First-principles data

Crystal, Symmetry, System, Method, Remark, Result
TaNb₅C₄, #12, -, r²SCAN, -, plasma frequency 3.19 eV; rms Fermi velocity 4.30 ×10⁵ m/s; resistivity times mean free path 22.3 ×10⁻¹⁶ Ω m²; lowest plasma frequency 2.34 eV; highest plasma frequency 3.67 eV; resistivity times mean free path along best axis 17.4 ×10⁻¹⁶ Ω m²
cubic KCl (100) on top of trigonal SrMg₂As₂ (101̄1), -, -, r2SCAN+rVV10, -, work of separation 0.413 J/m²; shortest distance across 2.55 Å; interface dipole -1.09 eV
SrGa4O7, C2/c, at 600 K, r²SCAN, -, lattice thermal conductivity (a) 2.3 W/(m K); lattice thermal conductivity (b) 2.1 W/(m K); lattice thermal conductivity (c) 3.3 W/(m K)
chalcopyrite CdSiSb₂, -, p-type conduction, r2SCAN with spin–orbit coupling, "The undoped crystal's own electrons and holes change the coefficient by 10 μV/K or more up to 10¹⁹ per cm³ at 900 K, and the second set's often at heavier doping and lower temperature too. Those values hang on the gap, and on giving electrons and holes the same relaxation time. r2SCAN usually makes a gap too narrow. HSE06 gives these bands a gap of 0.84 eV", highest power factor over relaxation time (300 K) 4.6 ×10¹⁰ W/(m K² s); highest power factor over relaxation time (600 K) 17 ×10¹⁰ W/(m K² s); highest power factor over relaxation time (900 K) 34 ×10¹⁰ W/(m K² s)
BaCa₂F₆, #12, -, r²SCAN, -, "rms displacement at 298 K (Ba, a) 0.149 Å; rms displacement at 298 K (Ba, b) 0.102 Å; rms displacement at 298 K (Ba, c) 0.105 Å; rms displacement at 298 K (Ca, a) 0.105 Å; rms displacement at 298 K (Ca, b) 0.103 Å; rms displacement at 298 K (Ca, c) 0.109 Å"
SnGe₃S₄, #47, at 1 gigapascals, r²SCAN, -, volume 21 Å³/atom
Fe5Co4, I4/mmm, "(110) surface, 11.9 Å film", GGA-PBEsol, -, work function 5.0 eV
NASICON-type CaTi₄(PO₄)₆, -, -, HSE06, -, electronic permittivity 3.26; refractive index 1.81; birefringence 0.003; reflectance below the gap 0.082; electronic polarisability 46.1 Å³ per formula unit
CrRh₂Ir, #123, -, r²SCAN, -, field gradient Vzz (Cr) 0.63 ×10²¹ V/m²; field gradient's asymmetry (Cr) 0.00; quadrupole coupling size (Cr) 2.29 MHz; highest NQR line (Cr) 1.15 MHz; field gradient Vzz (Rh) -2.07 ×10²¹ V/m²; field gradient's asymmetry (Rh) 0.48
Mg14NiFeO16, Pmmm, -, r2SCAN+U shifted to the HSE06 gap, -, refractive index at 589 nm (along a) 1.79; refractive index at 589 nm (along b) 1.79; refractive index at 589 nm (along c) 1.76
BaBiBS₄, #12, free carriers (electrons), HSE06 with spin–orbit coupling, -, Seebeck coefficient at 900 K (doping 1e+18 per cm³) -734 μV/K; Seebeck coefficient at 900 K (doping 1e+19 per cm³) -536 μV/K; Seebeck coefficient at 900 K (doping 1e+20 per cm³) -337 μV/K; Seebeck coefficient at 900 K (doping 1e+21 per cm³) -139 μV/K
LaPt₄Zn, #187, -, r²SCAN, -, quadrupole coupling size (Zn) 26.6 MHz; highest NQR line (Zn) 7.99 MHz